DFT results

double perovskite CuSr2TeO6 by r²SCAN+DMFT at 600 K -> magnetic-ion contribution to the states at the poorer edge of the DMFT gap (0 if there is no gap or a wide band sets it) 69 %
monoclinic TiCsI3 (space group C2/c) by r²SCAN+U+rVV10 -> Ti–I nearest-neighbor distance 2.92 Å, Cs–I nearest-neighbor distance 4.09 Å
monoclinic C19H17BrO2 (space group P21) by r²SCAN+rVV10 -> effective mass of electrons 4.80 m0
rhombohedral ZrBi2BaO6 (space group R-3), at 4.5 GPa by WC -> atomic volume 16.4 A^3/atom
tetragonal CuRhLa2As2O2 (space group P-4m2) by DFT (r2SCAN) -> bare Drude plasma energy 3.57 eV, smallest principal value of unscreened ħω_p 0.49 eV, ħω of the lowest plasmon 1.61 eV, energy width of the transparent range above the plasmon 0.00 eV, solar-weighted absorptance of an optically thick sample 60 %, luminous transmittance T_lum for a 10 nm thin film 51 %
hexagonal Ga2Cu3Dy (space group P6/mmm) by DFT (r2SCAN) -> E_form -0.33 eV atom⁻¹
diamond (C), substitutional Sn atom neighboring a substitutional Sn atom by hybrid DFT (HSE06) (remark: Sn_C–Sn_C(+2) may not be converged) -> defect magnetic moment μ in the q = +2 state 0 Bohr magnetons
triclinic C20H22AuF6N2O6Sb (space group P-1) by r²SCAN+rVV10 -> E_form -0.49 eV atom⁻¹
rhombohedral Co6Nb2Ta5 (space group R-3m) by MACE-MPA-0 (machine-learned potential) -> E_form -0.26 eV atom⁻¹
tetragonal Mn3V2Nb (space group P4/mmm) by DFT (r2SCAN) -> worst-axis ρ0λ 112 ×10⁻¹⁶ Ω m²
CuP4S3Br (space group Cmce) by r²SCAN+rVV10 -> E_hull 2 meV/atom, E_coh per atom 3.48 eV atom⁻¹, density ρ 2.89 g cm⁻³
amorphous ZrO2, Co at an interstitial site, mean over sites, Fermi level at the valence band's top, against fcc Co by DFT (r2SCAN) (remark: the same calculation in HSE06 failed its lab check; a learned potential made the glass) -> formation energy for q = +4 -4.50 eV, formation energy for q = +3 -4.15 eV, formation energy for q = +2 -3.21 eV, formation energy for q = +1 -0.86 eV, formation energy for q = 0 2.44 eV
Mg3AuZn2 (space group Cmmm) by DFT (r2SCAN) (remark: metallic, and in good metals electrons carry most of the heat) -> Pugh ratio (K/G) 2.60, longitudinal wave velocity 3.99 km/s, shear wave velocity 2.01 km/s, Debye sound velocity vD 2.26 km/s, Debye temperature 259 K, minimal lattice thermal conductivity (k_min) 0.67 W/mK
orthorhombic Nb14TaZr (space group Cmmm) by DFT (r2SCAN) -> mean Bader atomic volume of zirconium 15.6 Å3, mean Bader atomic volume of tantalum 20.4 Å3, mean Bader atomic volume of niobium 18.3 Å3
Rb2Si4O9 (space group P63/m), (11-22) surface by DFT (r2SCAN) (remark: perhaps lowered by a distortion) -> surface formation energy 1.39 J/m^2
cubic WSnO4 (space group P213) by DFT (r2SCAN) -> self-trapping energy EST for electrons 1.11 eV, self-trapped electron level depth 2.45 eV, self-trapping energy EST of an electron polaron on a metal or metalloid atom 1.11 eV
hexagonal Sn3SrO4 (space group P-62c) by DFT (r2SCAN) (remark: signs depend on the cell's orientation) -> second-order nonlinear coefficient d11 -5.89 pm/V
tetragonal InGaAs2(100) [zincblende (110)] with a tetragonal CuAlTe2(110) overlayer by r²SCAN+rVV10 with dielectric-dependent hybrid r²SCAN band edges (remark: not checked against measurements) -> valence-band offset (CuAlTe2 minus InGaAs2) -0.07 eV, conduction-band offset (CuAlTe2 minus InGaAs2) 1.58 eV
tetragonal ZnLi6O4 (space group P42/nmc) by DFT (r2SCAN) -> theoretical band gap Eg 4.34 eV
monoclinic AgLaBaO3 (space group P21/m), hole transport by r²SCAN+SOC -> Seebeck coefficient α for a doping density of 1e+18/cm³ at 600 K 821 μV K⁻¹, Seebeck coefficient α for a doping density of 1e+19/cm³ at 600 K 623 μV K⁻¹, Seebeck coefficient α for a doping density of 1e+20/cm³ at 600 K 425 μV K⁻¹, Seebeck coefficient α for a doping density of 1e+21/cm³ at 600 K 228 μV K⁻¹
hexagonal NiFrCl3 (space group P63/mmc) by r²SCAN+U+rVV10 -> zz component of the Fr electric-field-gradient tensor in its principal axis system 9.53 ×10²¹ V/m², asymmetry parameter of the electric field gradient at Fr 0.00, zz component of the Ni electric-field-gradient tensor in its principal axis system 0.186 ×10²¹ V/m², asymmetry parameter of the electric field gradient at Ni 0.01, Ni quadrupolar coupling magnitude 0.727 MHz, highest nuclear quadrupole resonance frequency of nickel 0.364 MHz
trigonal Mo4W2Nb3 (space group P-3m1) by DFT (r2SCAN) -> Hill shear modulus 110.1 GPa, E_VRH 288.4 GPa, single-crystal elastic constant C11 394.4 GPa, single-crystal elastic constant C12 169.9 GPa, single-crystal elastic constant C13 196.5 GPa, single-crystal elastic constant C33 354.6 GPa
cubic CoAl(110)/cubic Nb(110) junction by r²SCAN+rVV10 -> work of separation 4.59 J/m^2, minimum interfacial distance 2.65 Å, work function difference (CoAl minus Nb) 0.28 eV
K2NiF4-type Ca2SiO4 (space group I4/mmm) by PET-OMat-S (machine-learned potential) -> average κL at room temperature 11.35 W/mK, basal-plane (⊥ c) lattice thermal conductivity at room temperature 12.34 W/mK, κph ∥ c at room temperature 9.363 W/mK, isotropic average of the lattice thermal conductivity tensor at room temperature in the absence of isotopic disorder 11.46 W/mK